DFT results

Compound  Space group  Functional  Result
6H-CdI2  P-3m1  r²SCAN+rVV10  first-neighbor distance r(Cd–I) 2.99 Å
Fe1 Ni6 V1  P4/mmm  DFT (r2SCAN)  Ni–Ni nearest-neighbor distance 2.47 Å; first-neighbor distance r(V–Ni) 2.47 Å; first-neighbor distance r(Fe–Ni) 2.49 Å
low-temperature orthorhombic ammonia borane (NH3BH3)  -  r²SCAN+rVV10  first-neighbor distance r(N–H) 1.02 Å; first-neighbor distance r(H–B) 1.22 Å
Lu3 O6 Sc1  R-3  DFT (r2SCAN)  first-neighbor distance r(Sc–O) 2.09 Å; first-neighbor distance r(Lu–O) 2.16 Å
Cu2 K1 P2 Th1  P-3m1  DFT (r2SCAN)  first-neighbor distance r(Cu–P) 2.32 Å; first-neighbor distance r(Th–Cu) 3.03 Å; first-neighbor distance r(K–P) 3.44 Å
C13H15FO2  P-1  r²SCAN+rVV10  first-neighbor distance r(C–H) 1.08 Å; first-neighbor distance r(C–F) 1.36 Å; C–C nearest-neighbor distance 1.38 Å; first-neighbor distance r(C–O) 1.40 Å
Cu5 Ga1  P-62m  DFT (r2SCAN)  Cu–Cu nearest-neighbor distance 2.55 Å; first-neighbor distance r(Cu–Ga) 2.56 Å
ZrCoRhZn  F-43m  DFT (r2SCAN)  first-neighbor distance r(Co–Zn) 2.67 Å; first-neighbor distance r(Zr–Co) 2.67 Å; first-neighbor distance r(Zr–Rh) 2.67 Å